{"compound": "Li2AgVS4", "space_group": "P-42m", "method": "r²SCAN+rVV10", "formation energy from the elements [eV per atom]": -0.97}
{"compound": "TaRe3", "space_group": "P2/m", "method": "PET-MAD-S 1.6 (machine-learned potential)", "formation energy from the elements [eV per atom]": -0.05}
{"compound": "Hf6Rh7Al16", "space_group": "Fm-3m", "method": "r²SCAN", "formation energy from the elements [eV per atom]": -0.86}
{"compound": "Li5AgH4At2", "space_group": "C222", "method": "GGA-PBEsol", "formation energy from the elements [eV per atom]": -0.48}
{"compound": "C9H10N4O2S", "space_group": "P-1", "method": "r²SCAN+rVV10", "formation energy from the elements [eV per atom]": -0.19}
{"compound": "KNb(PO4)2", "space_group": "C2/c", "method": "r²SCAN", "formation energy from the elements [eV per atom]": -2.56}
{"compound": "Mn2NiZnN", "space_group": "P4/mmm", "method": "r²SCAN", "formation energy from the elements [eV per atom]": -0.33}
{"compound": "HoPt2", "space_group": "Fd-3m", "method": "SCAN", "formation energy from the elements [eV per atom]": -1.33}
{"compound": "SrMg2Au2In2", "space_group": "R-3m", "method": "GGA-PBEsol", "formation energy from the elements [eV per atom]": -0.44}
{"compound": "ordered Sr2Zr0.75Ti0.25GeO6", "space_group": "Pm-3m", "method": "r²SCAN", "formation energy from the elements [eV per atom]": -3.03}
{"compound": "SrCu2GeO4", "space_group": "P3221", "method": "MACE-MPA-0+D3(BJ) (machine-learned potential)", "formation energy from the elements [eV per atom]": -1.65}
{"compound": "ScNi4Al", "space_group": "Cmmm", "method": "HSE06", "formation energy from the elements [eV per atom]": -0.46}
{"compound": "RuTi4Al5", "space_group": "P4/mmm", "method": "r²SCAN", "formation energy from the elements [eV per atom]": -0.49}
{"compound": "ScMo2Mn9", "space_group": "C2", "method": "r²SCAN", "formation energy from the elements [eV per atom]": 0.09}
{"compound": "PbPTe3", "space_group": "R-3", "method": "HSE06+D3", "formation energy from the elements [eV per atom]": -0.08}
{"compound": "SrZrxRu1−xO3 (x = 0.75)", "space_group": "Pnma", "system": "random-alloy phase", "method": "r²SCAN", "formation energy from the elements [eV per atom]": -3.20}
{"compound": "CoRhF6", "space_group": "P-1", "method": "r²SCAN+U", "formation energy from the elements [eV per atom]": -1.98}
{"compound": "V5Fe3", "space_group": "Cmmm", "method": "GGA-PBEsol", "formation energy from the elements [eV per atom]": -0.20}
{"compound": "Sr2Ho3Ir4Ge4Si6", "space_group": "P4/mbm", "method": "r²SCAN", "formation energy from the elements [eV per atom]": -0.80}
{"compound": "Zr2NbCd3", "space_group": "P4/mmm", "method": "r²SCAN", "formation energy from the elements [eV per atom]": -0.05}
{"compound": "LiPmSe2", "space_group": "R-3m", "method": "r²SCAN", "formation energy from the elements [eV per atom]": -1.93}
{"compound": "AlBSF4", "space_group": "P21/c", "method": "r²SCAN+rVV10", "formation energy from the elements [eV per atom]": -2.87}
{"compound": "AgAuIn2Se4", "space_group": "I-4", "method": "PET-OMat-S (machine-learned potential)", "formation energy from the elements [eV per atom]": -0.37}
{"compound": "Pb3Bi2Po2S4", "space_group": "R-3m", "method": "HSE06+D3", "formation energy from the elements [eV per atom]": -0.44}